formula & space group & theory & remark & result \\
\hline
farringtonite (magnesium orthophosphate) & - & r²SCAN+rVV10 & - & cell volume (Z = 2) 312.8 Å³; volume per atom 12.03 Å³ \\
monoclinic CrMo$_3$O$_{12}$ & No. 6 & r²SCAN+rVV10 & - & cell volume V 193.9 Å³; number of formula units Z 1 \\
hexagonal MoNiP$_2$ & No. 194 & r2SCAN & - & volume of the unit cell 107.0 Å³; number of formula units Z 2 \\
Sc2Ge2O7 & Fd-3m & r2SCAN & - & volume of the unit cell (88 atoms) 887.0 Å³ \\
cubic Ag$_3$GeO$_4$ & No. 218 & r2SCAN & - & cell volume V 219.0 Å³; number of formula units Z 2 \\
TiS2 & R3m & GFN1-xTB (tight binding) & doubtful: it relaxed to a cell whose proportions differ from the given one's by over 8% & unit cell volume (hexagonal axes) 152.1 Å³; number of atoms in the cell 9 \\
WSSe & P-6m2 & PBE+D3(BJ) & - & unit cell volume 111.5 Å³; number of formula units Z 2 \\
zinc-blende cadmium monosulfide & No. 216 & PET-MAD-S 1.6+D3(BJ) (machine-learned potential) & - & unit-cell volume (Z = 4) 199.9 Å³ \\
orthorhombic Hg$_3$PbS$_3$Te & No. 31 & PET-OMat-S+D3(BJ) (machine-learned potential) & - & cell volume V (16 atoms) 436.1 Å³ \\
ScInSe2Te & R3m & PBE+D3(BJ) & - & volume of the conventional unit cell (hexagonal axes) 387.7 Å³; number of atoms in the cell 15 \\
tetragonal K$_2$TaVO$_6$ & No. 99 & r2SCAN & - & unit-cell volume (Z = 1) 122.8 Å³; volume per atom 12.28 Å³ \\
C4H7AgN2O3 & C2221 & r²SCAN+rVV10 & - & conventional cell volume 1208 Å³; number of atoms in the cell 136 \\
tetragonal Ce$_2$CuS$_4$ & No. 139 & MACE-MPA-0 (machine-learned potential) & - & cell volume 291.8 Å³; number of atoms in the cell 14; volume per atom 20.84 Å³ \\
orthorhombic Ag$_5$SbS$_4$ & No. 36 & r2SCAN & - & unit cell volume 850.0 Å³; number of atoms in the cell 40 \\
Ag2 In2 S1 Se1 Te2 & P1, No. 1 & MACE-MPA-0+D3(BJ) (machine-learned potential) & - & volume of the unit cell (8 atoms) 236.2 Å³ \\
ZrRuFePb & F-43m & PBEsol & - & unit cell volume 258.8 Å³; number of atoms in the cell 16 \\
orthorhombic Sr$_2$IrSnN$_2$ & No. 47 & PBEsol & - & volume of the conventional unit cell (Z = 1) 114.7 Å³; volume per atom 19.12 Å³ \\
monoclinic BePb$_3$S$_4$ & No. 12 & r2SCAN & - & unit-cell volume 419.8 Å³; number of formula units Z 2 \\
tetragonal TaSn & No. 139 & HSE06 & - & unit-cell volume 178.4 Å³; number of formula units Z 4 \\
tetragonal WNi$_4$ & No. 87 & r2SCAN & - & volume of the conventional unit cell (Z = 2) 113.5 Å³ \\
Sr(IO3)2 & P-3 & r²SCAN+rVV10 & - & unit-cell volume (Z = 1) 143.2 Å³ \\
Fe11Co5 & P4/mmm & r2SCAN & - & volume of the unit cell 183.0 Å³; number of formula units Z 1; volume per atom 11.44 Å³ \\
tetragonal CaSiO$_2$S & No. 99 & LAK & - & unit cell volume (5 atoms) 67.74 Å³ \\
MoCu2Al & P2/m & EAM (force field) & - & cell volume 59.25 Å³; number of atoms in the cell 4 \\
monoclinic CdSbTe$_3$ & No. 12 & optB88-vdW & - & cell volume 707.2 Å³; number of atoms in the cell 20; volume per atom 35.36 Å³ \\
cubic Nb$_2$CrFe & No. 225 & r2SCAN & - & volume of the unit cell 231.7 Å³; number of atoms in the cell 16 \\
tetragonal RuNi$_5$Cu$_4$ & No. 123 & PBEsol & - & volume of the unit cell (10 atoms) 110.6 Å³ \\
hexagonal lithium zinc phosphide (LiZnP) & No. 186 & optPBE-vdW & - & unit cell volume 93.66 Å³; number of atoms in the cell 6 \\
magnesium monoxide (MgO) & - & MACE-MPA-0+D3(BJ) (machine-learned potential) & - & cell volume V (Z = 4) 74.63 Å³ \\
monoclinic CaMgNi$_3$O$_8$ & No. 8 & r2SCAN & - & unit cell volume (26 atoms) 270.2 Å³; volume per atom 10.39 Å³ \\
tetragonal Fr$_2$MoOI$_5$ & No. 107 & HSE06 & not the ground state & unit cell volume (Z = 2) 818.8 Å³ \\
orthorhombic Nb$_3$CoRu$_2$Si$_3$ & No. 38 & MACE-MPA-0 (machine-learned potential) & - & unit cell volume 257.9 Å³; number of formula units Z 2; volume per atom 14.33 Å³ \\